We ran r2SCAN meta-GGA on DyNi4Cd [F-43m] and found that its magnetic moment at the dysprosium sites with 4f moments omitted is -0.04 μ_B and its magnetic moment at the nickel sites with 4f moments omitted is 0.21 μ_B.